Simulation summary

Compound, Space group, Case, Functional, Result
HfFeAuSi2, #119, -, DFT (PBEsol), mean density of states in a window of roughly ±0.4 eV centred on EF 0.607 states/eV per atom
Pt5S5Se4Te, #156, "neutral sulfur-site vacancy (VS) (site 5 of 5), 45-atom supercell", r²SCAN+rVV10, mean density of states in a window of roughly ±0.4 eV centred on EF 0.250 states/eV per atom
Ca3RhSn3, #12, -, vdW-DF3-opt1, mean density of states in a window of roughly ±0.4 eV centred on EF 0.471 states/eV per atom
V4AlInC2, #187, "m/n superlattice, m = 1, n = 1", MS2, mean density of states in a window of roughly ±0.4 eV centred on EF 0.605 states/eV per atom
Nb3Mo2, #69, -, SG4, mean density of states in a window of roughly ±0.4 eV centred on EF 0.838 states/eV per atom
GeSb2, #55, -, rev-vdW-DF2, mean density of states in a window of roughly ±0.4 eV centred on EF 0.135 states/eV per atom
GdTmIn, P63/mmc, -, hybrid DFT (HSE06), mean density of states in a window of roughly ±0.4 eV centred on EF 0.704 states/eV per atom; spin polarization around the Fermi energy -57.74 %; largest local spin magnetic moment μ_spin 7.091 μB
SrZn, #62, -, hybrid DFT (HSE06), mean density of states in a window of roughly ±0.4 eV centred on EF 0.727 states/eV per atom
ordered PbSi0.5Ge1.5, #156, -, DFT (r2SCAN), mean density of states in a window of roughly ±0.4 eV centred on EF 0.129 states/eV per atom
In4Al4S7I, #1, closely spaced dopants, DFT (LDA), mean density of states in a window of roughly ±0.4 eV centred on EF 0.062 states/eV per atom
IrRh5Al6, #12, "aluminum-site germanium (GeAl) (next to 2 Ir and 6 Rh), 1 out of 18", DFT (LDA), mean density of states in a window of roughly ±0.4 eV centred on EF 0.399 states/eV per atom
triclinic CuWO4, P-1, "+2.4% biaxial strain in the (001) plane, other dimensions held", MS-PBEl, mean density of states in a window of roughly ±0.4 eV centred on EF 0.360 states/eV per atom